MoK2F6 [No. 164]
functional: PBEsol
remark: doubtful: two programs disagree under PBEsol
absorption index k at 193 nm: 0.725